DFT results

We ran DFT-r2SCAN on Zr2V6Sb9 in P4/nmm and found that its nearest neighbours (V–Sb) is 2.72 Å and its nearest neighbours (Zr–Sb) is 2.96 Å.